Computed values

Formula & Space group & Theory & Result \\
\hline
Y3RhAlIn2Ge2 & Ama2 & PBEsol & volume of the unit cell (36 atoms) 740.5 Å³ \\
Co$_{3}$P$_{4}$ & C2/m, no. 12 & r2SCAN+rVV10 & unit cell volume 167.9 Å³; number of atoms in the cell 14; volume per atom 11.99 Å³ \\
C$_{2}$MoTa$_{3}$ & P3m1, no. 156 & RPBE & cell volume V 82.83 Å³; number of formula units Z 1 \\
body-centered cubic sodium & - & PBE & volume of the unit cell (2 atoms) 72.91 Å³ \\
Co$_{2}$Ge$_{8}$NiPt & C2/m, no. 12 & r2SCAN & cell volume V (Z = 2) 373.8 Å³ \\
MoNb$_{3}$ & Fm-3m, no. 225 & PET-OMAD-S (machine-learned potential) & unit cell volume 269.9 Å³; number of atoms in the cell 16; volume per atom 16.87 Å³ \\
CaGeHg & P4/nmm, no. 129 & SG4 & unit-cell volume 140.2 Å³; number of atoms in the cell 6; volume per atom 23.36 Å³ \\
BrCl$_{5}$LuNa$_{3}$ & P1, no. 1 & PBEsol & unit cell volume (10 atoms) 264.5 Å³; volume per atom 26.45 Å³ \\
As$_{2}$CuO$_{6}$ & P-1, no. 2 & HSE06+D3 & unit cell volume 127.2 Å³; number of formula units Z 1 \\
B$_{6}$NP$_{5}$ & P-62m, no. 189 & r2SCAN+rVV10 & volume of the conventional unit cell 192.6 Å³; number of formula units Z 1; volume per atom 16.05 Å³ \\
BaMgSr$_{2}$ & Fm-3m, no. 225 & SCAN & unit cell volume (Z = 4) 713.3 Å³ \\
In2Ga5Sn2 & C2/m & r2SCAN & cell volume V (36 atoms) 801.0 Å³ \\